First-principles data

NaKH₂ (R3m, rhombohedral); MACE-MPA-0+D3(BJ) (machine-learned potential); unit cell volume (hexagonal axes): 207.0 Å³; number of formula units Z: 3; volume per atom: 17.25 Å³
Nb₅Ru (C2/m, monoclinic); PBEsol; unit cell volume: 200.3 Å³; number of formula units Z: 2
HgAl8As9 (I-4m2); r2SCAN; unit cell volume (Z = 2): 842.4 Å³; volume per atom: 23.40 Å³
CaAsP₂ (P-1, triclinic); PBEsol; unit cell volume (8 atoms): 166.8 Å³
Sr₂ZrHfO₆ (P4mm, tetragonal); MACE-MPA-0 (machine-learned potential); unit cell volume: 145.7 Å³; number of atoms in the cell: 10; volume per atom: 14.57 Å³
inverse spinel magnesium indium sulfide (Imma, orthorhombic); HSE06; unit cell volume (28 atoms): 619.9 Å³
VHf3NbC5 (Imm2); PBEsol; unit cell volume (20 atoms): 226.0 Å³
HfTi3Ga4Sb4 (I4mm); PET-OMat-S (machine-learned potential); unit cell volume: 480.4 Å³; number of formula units Z: 2
double perovskite Ba₂LuRuO₆; PBEsol (remark: not the ground state); unit cell volume: 556.6 Å³; number of atoms in the cell: 40
cubic hafnium molybdate (P2₁3, cubic); r2SCAN+rVV10; unit cell volume (Z = 4): 761.2 Å³
barium nickel fluoride (Cmc2₁, orthorhombic); revPBE; unit cell volume: 381.8 Å³; number of atoms in the cell: 24
TaSBr (F-43m, cubic); r2SCAN; unit cell volume (48 atoms): 1087 Å³; volume per atom: 22.65 Å³